DFT results

Q: What does r²SCAN give for tetragonal Nb7O32SbSi8 [I-42m]?
A: The volume of the conventional unit cell is 1039 Å³ and the number of formula units Z is 2.